Calculated properties

AuInSe2 (I-42d); DFT-r2SCAN; cell volume V (16 atoms) 442.4 Å³; volume per atom 27.65 Å³